Computed values

TiVSi in I4/mmm, tetragonal by DFT-r2SCAN -> E$_{hull}$ 9 meV atom⁻¹, cohesive energy of the solid 5.38 eV per atom, density of states at the Fermi level 0.50 per eV per atom, bare linear specific-heat coefficient γ$_{b}$ 3.51 mJ/(mol K²), density ρ 4.88 g/cm3
In$_{2}$AmTe$_{4}$ in Cccm, orthorhombic by r2SCAN+rVV10 -> E$_{hull}$ 19 meV atom⁻¹, cohesive energy of the solid 3.34 eV per atom, density of states at the Fermi level 0.08 per eV per atom, bare linear specific-heat coefficient γ$_{b}$ 1.26 mJ/(mol K²), density ρ 6.81 g/cm3, spin-orbit-corrected formation energy per atom -0.749 eV per atom
CuScZrSe$_{4}$ in Imma, orthorhombic by DFT-r2SCAN -> E$_{hull}$ 0.0 meV atom⁻¹, cohesive energy of the solid 4.82 eV per atom, density of states at the Fermi level 0.015 per eV per atom, bare linear specific-heat coefficient γ$_{b}$ 0.28 mJ/(mol K²), density ρ 5.25 g/cm3
CuZn$_{2}$Ga in Cmcm, orthorhombic by DFT-r2SCAN -> E$_{hull}$ 68 meV atom⁻¹, cohesive energy of the solid 2.44 eV per atom, density of states at the Fermi level 0.28 per eV per atom, bare linear specific-heat coefficient γ$_{b}$ 2.68 mJ/(mol K²), density ρ 7.61 g/cm3